DFT results

| Crystal | Method | Cell volume (4 atoms) [Å³] | Volume per atom [Å³] |
|---|---|---|---|
| dhcp Au | r2SCAN+rVV10 | 69.00 | 17.25 |